Simulation summary

r2SCAN+D3(BJ) run on SiTe (Cmc21) finished: unit cell volume (Z = 4) = 229.2 Å³
HSE06+D3 run on GeSi₅ (Cmc2₁, No. 36) finished: unit cell volume (Z = 4) = 478.3 Å³
r2SCAN+U run on Tl3WF6 (C2/m) finished: unit cell volume = 384.8 Å³, number of formula units Z = 2
PET-OMat-S (machine-learned potential) run on ordered CdS₀.₅Te₀.₅ (P4̄m2, No. 115) finished: unit cell volume = 123.9 Å³, number of atoms in the cell = 4
rSCAN run on Mg₃As₂ (Pn3̄m, No. 224) finished: unit cell volume = 234.4 Å³, number of formula units Z = 2
r2SCANh run on Rb₂ScAgF₆ (R3̄, No. 148) finished: unit cell volume (hexagonal axes) = 510.7 Å³, number of atoms in the cell = 30
r²SCAN run on antiperovskite Ti3InC (Pm-3m) finished: unit cell volume (5 atoms) = 75.76 Å³
GGA-PBEsol run on ZnCdHg₃STe₄ (Cm, No. 8) finished: unit cell volume = 1248 Å³, number of formula units Z = 4
GGA-PBEsol run on β-PbO₂ (P4₂/mnm, No. 136) finished: unit cell volume (Z = 2) = 85.29 Å³
rigid-ion Morse (force field) run on argutite (GeO₂) finished: unit cell volume (6 atoms) = 56.43 Å³
r2SCAN+rVV10 run on NaBaB₁₁C (Imm2, No. 44) finished: unit cell volume = 289.5 Å³, number of formula units Z = 2
vdW-DF3-opt2 run on C₁₄H₁₀Al₂Cl₄O₄ (P1̄, No. 2) finished: unit cell volume (34 atoms) = 437.7 Å³
r²SCAN run on Mn₄Ni₃Cu₉ (P4/mmm, No. 123) finished: unit cell volume (Z = 1) = 190.4 Å³
r2SCAN+rVV10 run on rock-salt TiN (Fm-3m) finished: unit cell volume = 75.41 Å³, number of atoms in the cell = 8, volume per atom = 9.426 Å³
r²SCAN run on Ga8Si (Imma) finished: unit cell volume = 690.8 Å³, number of formula units Z = 4, volume per atom = 19.19 Å³
GGA-PBEsol run on B2 PtHf (Pm3̄m, No. 221) finished: unit cell volume (Z = 1) = 35.77 Å³, volume per atom = 17.88 Å³
TM run on MgPb2Sn2S5 (Imm2) finished: unit cell volume (20 atoms) = 472.8 Å³
r²SCAN run on RbMgVO₄ (P6₃, No. 173) finished: unit cell volume (14 atoms) = 245.0 Å³
r2SCAN+rVV10 run on NiAs-type CoSb finished: unit cell volume = 66.04 Å³, number of atoms in the cell = 4, volume per atom = 16.51 Å³
GGA-PBEsol run on Ti₂WP₂ (P4/mbm, No. 127) finished: unit cell volume = 137.6 Å³, number of formula units Z = 2
AM05 run on Ga2Al4P3Sb3 (Pmm2) finished: unit cell volume (Z = 1) = 297.5 Å³, volume per atom = 24.79 Å³
r2SCAN+rVV10 run on PtSbTe (Pbca, No. 61) finished: unit cell volume = 580.6 Å³, number of atoms in the cell = 24
r²SCAN run on NiRh2Sn4 (R-3m) finished: unit cell volume (hexagonal axes) = 409.7 Å³, number of atoms in the cell = 21
GGA-PBE run on MgTiCo₂ (Fm3̄m, No. 225) finished: unit cell volume = 208.8 Å³, number of formula units Z = 4
DFT-LDA run on Ba2RuHgN (P4/mmm) finished: unit cell volume (5 atoms) = 120.1 Å³
r²SCAN run on Hf₂FeIn (P4/mmm, No. 123) (remark: doubtful: it relaxed to a cell whose proportions differ from the given one's by over 8%) finished: unit cell volume (Z = 1) = 75.08 Å³
PET-OMat-S (machine-learned potential) run on ordered Al₀.₅In₀.₅N (Pmc2₁, No. 26) finished: unit cell volume = 104.8 Å³, number of atoms in the cell = 8
AM05 run on BaVO₂H (P4/mmm, No. 123) finished: unit cell volume (5 atoms) = 60.72 Å³, volume per atom = 12.14 Å³
r²SCAN run on In₂Cr₂O₇ (Cc, No. 9) finished: unit cell volume = 474.3 Å³, number of atoms in the cell = 44
r²SCAN run on IrPt₂Sn (P4/mmm, No. 123) finished: unit cell volume (Z = 1) = 63.84 Å³
HSE run on YNiB₂ (Amm2, No. 38) finished: unit cell volume (8 atoms) = 108.4 Å³, volume per atom = 13.55 Å³
r2SCAN+U run on La₇Mo₇O₃₀ (R3̄, No. 148) finished: unit cell volume (hexagonal axes, 132 atoms) = 1737 Å³